DFT results

Formula; Space group; Method; Result
Fe2O3; C2/m, #12; r2SCAN+U; cell volume (80 atoms) 877.6 Å³
CrIr; Pmma, #51; GGA-PBEsol; "cell volume (4 atoms) 50.64 Å³; volume per atom 12.66 Å³"
Sc2Rh4ZnAgB; I4mm; MACE-MPA-0 (machine-learned potential); "cell volume 267.9 Å³; number of formula units Z 2; volume per atom 14.88 Å³"
TiRh2In; P4/mmm; r2SCAN+rVV10; cell volume (Z = 1) 62.26 Å³
Li2Co2Rh2Ga5; Cmcm, #63; r²SCAN; "cell volume 574.2 Å³; number of formula units Z 4"
Rh2ZrSi; Cmcm, #63; r²SCAN; "cell volume 245.4 Å³; number of atoms in the cell 16"
Sr3Fe2PbO9; P-3m1, #164; SevenNet-l3i5 (machine-learned potential); "cell volume (Z = 1) 198.5 Å³; volume per atom 13.24 Å³"
LiBa2Ag3S4; Cm, #8; r2SCAN+rVV10; "cell volume 436.4 Å³; number of formula units Z 2"
Al2SbBi; R3m, #160; GGA-PBEsol; "cell volume (hexagonal axes) 366.4 Å³; number of formula units Z 3"
CaLaAlSiO6; F-43m, #216; r²SCAN; "cell volume 402.8 Å³; number of formula units Z 4"
TiSn3SSe7; P3m1, #156; DFT-LDA; "cell volume 278.0 Å³; number of formula units Z 1"
brucite H2MgO2; -; PBE+D4; "cell volume 39.99 Å³; number of formula units Z 1"
Sc7Si2Te2; Imm2, #44; r²SCAN; "cell volume 488.0 Å³; number of atoms in the cell 22; volume per atom 22.18 Å³"
rutile TiO2; P42/mnm, #136; GGA-PBEsol; cell volume (Z = 2) 62.30 Å³
Fe5Co6Si4; P-4m2, #115; r²SCAN; "cell volume (Z = 1) 169.2 Å³; volume per atom 11.28 Å³"
CoCu; P63/mmc, #194; DFT-LDA; "cell volume 42.05 Å³; number of formula units Z 2"
RhIrAl2; P4/mmm; GGA-PBEsol; cell volume (4 atoms) 52.95 Å³
Sr2WTiO6; C2/m, #12; DFT-LDA; cell volume (20 atoms) 238.6 Å³
S2As2O9; P21/c, #14; HSE06+D3(BJ); cell volume (Z = 4) 714.9 Å³
CdZn2SSe2; Cm; r²SCAN; cell volume (12 atoms) 281.3 Å³
Al2B3N5; I-4m2, #119; GGA-PBEsol; cell volume (Z = 2) 150.9 Å³
Al5P2AsN2; I-4m2, #119; r²SCAN; cell volume (Z = 2) 321.2 Å³
Hf3Ir2In3; P-62m; r²SCAN; cell volume (8 atoms) 157.0 Å³
BaCaTi2O6; P4/mmm, #123; r²SCAN; "cell volume 121.3 Å³; number of formula units Z 1"
ZrAg2; I4/mmm, #139; GGA-PBE; cell volume (Z = 2) 115.3 Å³
Lu2Ni2Ga; Immm, #71; r²SCAN; cell volume (10 atoms) 172.3 Å³
AgAuCd2Bi2; R3m, #160; GGA-PBE; "cell volume (hexagonal axes, Z = 3) 476.5 Å³; volume per atom 26.47 Å³"
BiTaO4; I41/a; GGA-PBEsol; "cell volume (24 atoms) 316.8 Å³; volume per atom 13.20 Å³"
ordered Mg0.75Cd0.25Ag; Im-3m, #229; PET-OMAD-S (machine-learned potential); cell volume (16 atoms) 284.1 Å³
TbNi2Al3; P6/mmm; r²SCAN; cell volume (Z = 1) 94.14 Å³
PbSi4C5; I-4, #82; PET-OMat-S (machine-learned potential); "cell volume 235.1 Å³; number of formula units Z 2"
Ba2CdS3; Pnma, #62; GGA-PBEsol; "cell volume 654.3 Å³; number of atoms in the cell 24"